{"compound": "La2Ni3Ga6", "space_group": "P-62m", "method": "r²SCAN", "spectral width of the hyperbolic regime [eV]": 0.00, "average interband ε₂ between 800 and 2500 nm": 52}
{"compound": "SrGeIrO6", "space_group": "P-31c", "system": "at 300 K", "method": "r²SCAN", "wavenumber below which modes carry 50% of the heat in a polycrystal with 100 nm grains [1/cm]": 74, "wavenumber below which modes carry 90% of the heat in a polycrystal with 100 nm grains [1/cm]": 167}